Within DFT-PBE, AuBS2 (No. 122) is found to have a unit cell volume of 261.5 Å³ and a number of atoms in the cell of 16. Within rigid-ion Morse (force field), α-LiAlO2 (No. 166) is found to have a unit cell volume (hexagonal axes) of 95.33 Å³, a number of formula units Z of 3 and a volume per atom of 7.944 Å³. Within r2SCAN+U, AlTi7F24 (P-1) is found to have a unit cell volume (32 atoms) of 426.2 Å³ and a volume per atom of 13.32 Å³. Tb5As4S (I4/m) was studied in DFT (r2SCAN), where its unit cell volume equals 482.8 Å³, its number of atoms in the cell equals 20 and its volume per atom equals 24.14 Å³. C17H10ClF4N3 (No. 2) was studied in r2SCAN+rVV10, where its unit cell volume equals 721.7 Å³ and its number of formula units Z equals 2. Within GFN1-xTB (tight binding), SnSi2 (No. 156) is found to have a unit cell volume (Z = 4) of 304.2 Å³. Within DFT (r2SCAN), MgSO4 (No. 14) is found to have a unit cell volume (Z = 4) of 279.6 Å³. Within OFR2, Cd3PtAu2 (P4/mmm) is found to have a unit cell volume (6 atoms) of 107.1 Å³. Within MACE-MPA-0 (machine-learned potential), ScZrN2 (No. 12) is found to have a unit cell volume of 94.47 Å³ and a number of formula units Z of 2. Ca2LaTaO6 (R-3) was studied in DFT-PBEsol, where its unit cell volume (hexagonal axes, Z = 3) equals 427.3 Å³. PuH3 (No. 194) was studied in SevenNet-l3i5 (machine-learned potential), where its unit cell volume (8 atoms) equals 80.25 Å³. Within hybrid DFT (HSE06), TlLa11Nb4O28 (No. 6) is found to have a unit cell volume of 660.9 Å³, a number of formula units Z of 1 and a volume per atom of 15.02 Å³. LaMo2F11 (No. 72) was studied in r2SCAN+U, where its unit cell volume equals 841.7 Å³ and its number of atoms in the cell equals 56. GdOSe (No. 139) was studied in DFT (r2SCAN), where its unit cell volume equals 239.3 Å³, its number of atoms in the cell equals 12 and its volume per atom equals 19.94 Å³. YLaN2 (No. 123) was studied in PET-MAD-S 1.6 (machine-learned potential), where its unit cell volume equals 65.94 Å³ and its number of atoms in the cell equals 4. Within DFT (r2SCAN), HfTaAl4 (No. 216) is found to have a unit cell volume of 391.0 Å³, a number of formula units Z of 4 and a volume per atom of 16.29 Å³.